* C20H20F6O4PS12 in P-1, -1.5% uniaxial strain along [010]: r2SCAN+D3(BJ) maximum first-shell H–neighbour separation r_max 1.096 Å